DFT results

r²SCAN run on Lu5Zr2TiN8 (space group R-3m) finished: unit cell volume (hexagonal axes, Z = 3) = 593.8 Å³
r²SCAN run on Ga2Ni (space group I4/mmm) finished: unit-cell volume (Z = 8) = 349.0 Å³
r²SCAN run on Ti2SiN4 (space group Fd-3m) finished: unit cell volume (Z = 8) = 556.1 Å³
r²SCAN run on CdLi2Pb (space group R3m) finished: conventional cell volume (hexagonal axes, 24 atoms) = 488.4 Å³, volume per atom = 20.35 Å³
RPBE run on rock salt PbTe finished: unit-cell volume (Z = 4) = 294.4 Å³
HSE06+D3 run on Al2Ca5Sb6 (space group Pbam) finished: unit-cell volume = 712.9 Å³, number of atoms in the cell = 26
r²SCAN run on Co3RuCu2Al6 (space group I4mm) finished: unit-cell volume = 292.0 Å³, number of formula units Z = 2
MS2 run on cubic perovskite BaCrO3 (space group Pm-3m) (remark: not the ground state) finished: unit-cell volume = 59.65 Å³, number of formula units Z = 1